* vacancy-ordered double perovskite Cs$_2$ZrBr$_6$: r2SCAN unit cell volume 1328 Å³, number of atoms in the cell 36
* ordered Ga$_{0.5}$Al$_{0.5}$N (R$\bar{3}$m): PBEsol unit cell volume (hexagonal axes) 212.3 Å³, number of atoms in the cell 24
* Ta4Ge3Sn (R3m): PBEsol unit cell volume (hexagonal axes, 24 atoms) 455.0 Å³, volume per atom 18.96 Å³
* K2TaBiO6 (Fm-3m): SevenNet-l3i5+D3(BJ) (machine-learned potential) unit cell volume 551.9 Å³, number of atoms in the cell 40